Simulation summary

Formula, Symmetry, System, Functional, Remark, Result
monoclinic Co1 Na1 Se3 Ti1, P21/m, -, r2SCAN, -, largest sphere-integrated spin magnetic moment 1.80 Bohr magnetons
orthorhombic Al4 La2 Si3 Sn1, Amm2, -, mBEEF, -, atomic volume 20 Å^3/atom
monoclinic C6H4BrNO3, P21/c, -, r2SCAN+rVV10, -, me* 3.10 m_e
GaO, P41212, -, r2SCAN, -, convex hull distance ΔE_hull 61 meV atom⁻¹; E_coh 4.55 eV atom⁻¹; volumetric mass density 4.44 g/cm³
orthorhombic K1 O4 Pa1 V1, Imma, -, r2SCAN+U, -, average partial charge on potassium by Bader partitioning 0.83 e; average partial charge on protactinium by Bader partitioning 2.84 e; average partial charge on vanadium by Bader partitioning 1.54 e; average partial charge on oxygen by Bader partitioning -1.30 e
lead chloride (100)/lithium hydride (100) heterostructure, -, -, r2SCAN+rVV10 with HSE06 band edges, -, hole barrier from the film into the substrate -3.45 eV
hexagonal Mo3 Se6 Te2 W1, P-6m2, -, r2SCAN+rVV10, -, convex hull distance ΔE_hull 44 meV atom⁻¹; E_coh 4.53 eV atom⁻¹; volumetric mass density 7.62 g/cm³; formation energy E_f calculated with spin–orbit coupling (SOC) -0.555 eV atom⁻¹
monoclinic Ge1 Pt1 Sr2, P21/m, -, r2SCAN, -, imaginary dielectric function ε2 (interband only) at 3 eV 8.4; imaginary dielectric function ε2 (interband only) at 5 eV 5.8
tetragonal Pd2 Ti3 Zn1, P4mm, -, r2SCAN, -, elastic modulus c11 196 GPa; elastic modulus c12 112 GPa; elastic modulus c13 136 GPa; elastic modulus c33 157 GPa; elastic modulus c44 78.1 GPa; elastic modulus c66 76.6 GPa
Rb2NaIrCl6, P-3m1, -, r2SCAN+rVV10, -, compression modulus 14 GPa
bismuth diselenide (100) deposited on indium phosphide (110), -, -, r2SCAN+rVV10, -, shortest distance across the interface 2.61 angstrom
orthorhombic B5 F3 O7 Pb1, Cmc21, 300 K, r2SCAN, -, intragrain lattice thermal conductivity along c for a grain size of 100 nm 1.6 W/(m·K)
tetragonal F7 Na1 Rb2 Zn2, I4/mmm, -, r2SCAN, -, mean Rb Bader volume 24.2 Å3; mean Na Bader volume 10.0 Å3; mean Zn Bader volume 8.3 Å3; mean F Bader volume 14.6 Å3
triclinic F7 O5 V4, P1, -, r2SCAN+U shifted to the HSE06 gap, -, n∞ 1.97; ε∞ 3.86; real part of the complex refractive index at 589 nm 2.06; static electronic birefringence 0.234; birefringence at a wavelength of 589 nm 0.256; Abbe number Vd 12
Ti2Si, I4/mcm, -, PBEsol, -, compression modulus 149 GPa
rhombohedral In1 Si1 Te1, R-3m, -, r2SCAN+SOC, "The undoped crystal's own electrons and holes change the coefficient by 10 μV/K or more up to 10¹⁸ per cm³ at 600 K and up to 10¹⁹ at 900 K, and the second set's often at heavier doping and lower temperature too. Those values, of which some even have their sign reversed, hang on the gap, and on giving electrons and holes the same relaxation time. r2SCAN usually makes a gap too narrow. HSE06 gives these bands a gap of 0.78 eV", thermoelectric power of the undoped crystal parallel to the a axis at 300 K -807 μV/K; thermoelectric power of the undoped crystal parallel to the a axis at 600 K -493 μV/K; thermoelectric power of the undoped crystal parallel to the a axis at 900 K -376 μV/K; intrinsic Scc(300 K) 1030 μV/K; intrinsic Scc(600 K) 590 μV/K; intrinsic Scc(900 K) 426 μV/K
monoclinic Cd2 Te3 Zn1, Cc, "(010) surface, slab thickness = 13.5 Å", r2SCAN+D3(BJ)-ATM, -, surface ionisation energy 5.5 eV
orthorhombic Eu1 Na1 Pd2 Sn4, Amm2, -, r2SCAN, -, Vzz(Na) -0.48 ×10²¹ V/m²; EFG asymmetry parameter η at the Na site 0.51; magnitude of e²qQ/h at the Na site 1.22 MHz; highest pure quadrupole resonance frequency of sodium 0.634 MHz; Vzz(Eu) -7.74 ×10²¹ V/m²; EFG asymmetry parameter η at the Eu site 0.97
Cm ScAl3N4(010) [wurtzite (11-20)] on R-3m Al4C3(0001), -, -, r2SCAN+rVV10 with HSE06 band edges, -, hole barrier from the film into the substrate -1.32 eV; electron barrier from the substrate into the film 1.58 eV
orthorhombic Ba2 O7 Sb2, Imma, 300 K, r2SCAN, -, size of cubic forces relative to harmonic forces in per cent for classical thermal motion 15; % of heat-carrying phonon scattering from 4ph processes 14; Wigner coherence term as a percentage of total κL 15
ternary skutterudite Ge3Ir2S3, -, -, r2SCAN, -, ⟨ħω_LO⟩ 29 meV
rhombohedral As1 P3 Sc8 Se4, R-3m, -, r2SCAN, -, optical absorption per unit volume of a small spherical particle in water between 400 and 700 nm 12 μm²/μm³; optical absorption per unit volume of a small spherical particle in water between 700 and 1350 nm 15 μm²/μm³
orthorhombic Au1 P3 Si2, Imm2, -, PBEsol, -, Hill shear modulus 45.37 GPa; polycrystalline Young's modulus (Hill) 118.7 GPa; Poisson's ratio (Voigt–Reuss–Hill average) 0.308; aggregate compressional wave velocity VP 5.685 km/s; vt (polycrystal) 2.995 km/s; Debye temperature from elastic constants 374.1 K
chalcopyrite ZnSnN2, I-42d, at 7.5 GPa, SevenNet-l3i5+D3(BJ) (machine-learned potential), -, lowest optical-branch frequency at the BZ center (negative for an imaginary mode) 132.3 cm-1